According to r2SCAN with HSE06 band edges, Sr replacing Ag in tetragonal AgZn2AlSe4 in I-42m (Δμ at the growth limit of lowest defect ΔH_f) has a formation energy with Fermi level in mid gap of 1.77 eV. According to r2SCAN+rVV10 with HSE06 band edges, Hg on Se's site in MgHg2Se3 in Imm2 (site 4d at 0 0.16 0.25, in the growth that favours it most) has a formation energy with Fermi level in mid gap of 0.68 eV. At the r2SCAN with HSE06 band edges level, a vacancy on the K sublattice in monoclinic K4B10O15(OH)4 in C2/c (Wyckoff position 8f (0.22, 0.39, 0.35), at the chemical potential limit most favorable to the defect) (remark: further charges may be stable) shows a formation energy with Fermi level in mid gap of 0.13 eV. According to r2SCAN with HSE06 band edges, N replacing Se in tetragonal CuZn2AlSe4 in I-42m (Δμ at the growth limit of lowest defect ΔH_f) (remark: further charges may be stable) has a formation energy with Fermi level in mid gap of 2.28 eV. According to r2SCAN+rVV10 with HSE06 band edges, N replacing Se in orthorhombic Sb2Se3 (Wyckoff 4c, x = 0.37, y = 0.25, z = 0.55, in the chemical potential limit that most favors the defect) has a formation energy with Fermi level in mid gap of 2.39 eV. According to r2SCAN with HSE06 band edges, Al replacing Zn in Zn2SiO4 phase II (Δμ at the growth limit of lowest defect ΔH_f) has a formation energy with Fermi level in mid gap of -0.45 eV. At the r2SCAN+rVV10 with HSE06 band edges level, the H interstitial in monoclinic Ag2CdSiTe2Se2 in C2 (Δμ at the growth limit of lowest defect ΔH_f) shows a formation energy with Fermi level in mid gap of 1.58 eV. According to r2SCAN+rVV10 with HSE06 band edges, Li replacing Zn in orthorhombic Cd2ZnSe2S in Cmc21 (Δμ at the growth limit of lowest defect ΔH_f) has a formation energy with Fermi level in mid gap of 0.17 eV. At the r2SCAN with HSE06 band edges level, K on the Na site in moskvinite-(Y) (KNa2YSi6O15) (Δμ at the growth limit of lowest defect ΔH_f) shows a formation energy with Fermi level in mid gap of 0.36 eV. According to r2SCAN with HSE06 band edges, Zr vacancy in La2Zr2O7 in Fd-3m (in the growth that favours it most) has a formation energy with Fermi level in mid gap of 2.84 eV. At the r2SCAN with HSE06 band edges level, Ga replacing Be in hexagonal La3BeAlS7 in P63 (Δμ at the growth limit of lowest defect ΔH_f) shows a formation energy with Fermi level in mid gap of -0.53 eV. At the r2SCAN with HSE06 band edges level, Co replacing Sn in tetragonal MgSnN2 in I-42d (host decomposition products as atomic reservoirs) shows a formation energy with Fermi level in mid gap of 2.27 eV. According to r2SCAN with HSE06 band edges, the H interstitial in orthorhombic KTaP2O6(P2O7) in P212121 (Δμ at the growth limit of lowest defect ΔH_f) has a formation energy with Fermi level in mid gap of -0.10 eV. According to r2SCAN+rVV10 with HSE06 band edges, C on P's site in Sr2ZnP2 in Ibam (in the growth that favours it most) has a formation energy with Fermi level in mid gap of 2.85 eV. At the r2SCAN with HSE06 band edges level, Sb replacing Ge in orthorhombic CaGe2O5 (Wyckoff site 4e at 0, 0, 0.25, growth conditions giving the lowest defect formation energy) (remark: further charges may be stable) shows a formation energy with Fermi level in mid gap of -0.08 eV. At the r2SCAN with HSE06 band edges level, C replacing Ga in tetragonal RuGa3 in P42/mnm (Wyckoff 4c, x = 0, y = 0.5, z = 0, in the chemical potential limit that most favors the defect) (remark: further charges may be stable) shows a formation energy with Fermi level in mid gap of 3.05 eV. At the r2SCAN with HSE06 band edges level, a vacancy on the Sr sublattice in orthorhombic SrBiO2Br in Cmcm (Δμ at the growth limit of lowest defect ΔH_f) shows a formation energy with Fermi level in mid gap of 0.98 eV. At the r2SCAN+rVV10 with HSE06 band edges level, O replacing S in ottemannite Sn2S3 (Wyckoff 4c, x = 0.28, y = 0.25, z = 0.71, in the chemical potential limit that most favors the defect) shows a formation energy with Fermi level in mid gap of 0.63 eV. According to r2SCAN with HSE06 band edges, interstitial H in BaIn2O4 in P21/c (in the growth that favours it most) has a formation energy with Fermi level in mid gap of -0.35 eV. At the r2SCAN with HSE06 band edges level, Mg replacing Cu in tetragonal CuAl3P2Se2 in P-4m2 (Δμ at the growth limit of lowest defect ΔH_f) shows a formation energy with Fermi level in mid gap of 0.60 eV. At the r2SCAN+rVV10 with HSE06 band edges level, a vacancy on the Ag sublattice in monoclinic AgZnGaTe3 in Cm (Δμ at the growth limit of lowest defect ΔH_f) shows a formation energy with Fermi level in mid gap of -0.01 eV. According to r2SCAN with HSE06 band edges, Zn on the Pd site in orthorhombic Sr2ZnPdO5 in Cmc21 (host decomposition products as atomic reservoirs) (remark: further charges may be stable) has a formation energy with Fermi level in mid gap of 1.78 eV. According to r2SCAN with HSE06 band edges, Y replacing Ca in rock-salt CaO in Fm-3m (Δμ at the growth limit of lowest defect ΔH_f) (remark: further charges may be stable) has a formation energy with Fermi level in mid gap of -1.77 eV. According to r2SCAN with HSE06 band edges, In on Ga's site in InGaN2 in I-42d (in equilibrium with the phases into which the crystal would decompose) has a formation energy with Fermi level in mid gap of 0.26 eV. According to r2SCAN+rVV10 with HSE06 band edges, Tb replacing Y in orthorhombic BaYAgSe3 in Cmcm (Δμ at the growth limit of lowest defect ΔH_f) has a formation energy with Fermi level in mid gap of 0.05 eV. At the r2SCAN+rVV10 with HSE06 band edges level, Tm on the Cs site in orthorhombic CsTmZnTe3 in Cmcm (Δμ at the growth limit of lowest defect ΔH_f) (remark: further charges may be stable) shows a formation energy with Fermi level in mid gap of 2.34 eV. According to r2SCAN with HSE06 band edges, a vacancy on the Sb sublattice in trigonal Li3HoSb2 in P-3m1 (Δμ at the growth limit of lowest defect ΔH_f) (remark: further charges may be stable) has a formation energy with Fermi level in mid gap of 0.83 eV. At the r2SCAN with HSE06 band edges level, Mg replacing La in orthorhombic La3InO6 in Cmc21 (8b site (0.2, 0.39, 0.04), under growth conditions most favorable to the defect) (remark: further charges may be stable) shows a formation energy with Fermi level in mid gap of 1.69 eV. According to r2SCAN with HSE06 band edges, Sn on the In site in tetragonal ZnIn2SnP4 in I-42m (Δμ at the growth limit of lowest defect ΔH_f) has a formation energy with Fermi level in mid gap of -0.03 eV. At the r2SCAN+rVV10 with HSE06 band edges level, S vacancy in ZrS2 in R-3m (site 6c at 0 0 0.21, in the growth that favours it most) (remark: further charges may be stable) shows a formation energy with Fermi level in mid gap of 1.02 eV. According to r2SCAN with HSE06 band edges, the H interstitial in monoclinic La2Si2O7 in C2/m (Δμ at the growth limit of lowest defect ΔH_f) has a formation energy with Fermi level in mid gap of 0.92 eV. According to r2SCAN with HSE06 band edges, interstitial O in rhombohedral Mg3TeO6 in R3 (Δμ at the growth limit of lowest defect ΔH_f) has a formation energy with Fermi level in mid gap of 3.48 eV.